DFT results

Within hybrid DFT (HSE06), TiW$_{2}$O$_{8}$ (space group C2/m) is found to have a calculated E$_{g}$ (direct) of 3.88 eV and a calculated electronic band gap E$_{g}$ with SOC included of 3.84 eV.
Mg$_{6}$SnS$_{8}$ (space group Fm$\bar{3}$m) was studied in hybrid DFT (HSE06), where its calculated E$_{g}$ (direct) equals 2.50 eV, its ρ equals 3.05 g/cm3 and its energy relative to competing phases equals -2 meV per atom.